Calculated properties

r²SCAN+rVV10 gives Pb7TeBr12 (R-3) a convex hull distance ΔE_hull of 63 meV atom⁻¹, a cohesive energy Ec of 3.04 eV/atom, a mass density of 5.54 g cm⁻³ and a spin-orbit-corrected formation energy per atom of -0.841 eV/atom.
r²SCAN+rVV10 predicts that FeAl₃Si₂ (001) on top of Ba₂PbO₄ (001) (remark: this method failed a lab check: work of separation) has an ideal work of separation of 2.74 J/m2.
GGA-PBEsol predicts that Cr5AlC4 (P63/mmc) has a net magnetization of 0.2 μ_B/atom.
r²SCAN+rVV10 predicts that ordered KBa₀.₅Ca₀.₅Sb (Pmc2₁, orthorhombic) has a zz component of the Ba electric-field-gradient tensor in its principal axis system of 6.31 ×10²¹ V/m², a (Vxx − Vyy)/Vzz at the Ba site of 0.06, an abs(CQ) for Ba of 36.0 MHz, a highest Ba NQR frequency of 18.0 MHz, a zz component of the Ca electric-field-gradient tensor in its principal axis system of -1.26 ×10²¹ V/m² and a (Vxx − Vyy)/Vzz at the Ca site of 0.89.